Computed values

crystal & space group & method & result \\
\hline
orthorhombic aluminum vanadate & Cmcm & r2SCAN & volume of the conventional unit cell (Z = 4) 258.4 Å³ \\
orthorhombic AuCu4In2Sn & Pmm2 & r2SCAN & cell volume V 144.6 Å³; number of atoms in the cell 8 \\
TaNb5P6 & Imm2 & PBE & unit cell volume 383.0 Å³; number of formula units Z 2 \\
rhombohedral gallium nitride & R3m & r2SCAN & volume of the conventional unit cell (hexagonal axes) 204.7 Å³; number of atoms in the cell 18 \\
cubic TaTcSb & F-43m & r2SCAN & volume of the conventional unit cell 240.2 Å³; number of atoms in the cell 12 \\
VFePd3Ni3 & P-4m2 & MACE-MPA-0 (machine-learned potential) & volume of the conventional unit cell (Z = 1) 105.1 Å³; volume per atom 13.13 Å³ \\
CsRbO2 & C2/c & SevenNet-l3i5 (machine-learned potential) & unit cell volume (16 atoms) 397.8 Å³ \\
tetragonal PtHg & P4/n & r2SCAN & unit-cell volume 485.5 Å³; number of formula units Z 12 \\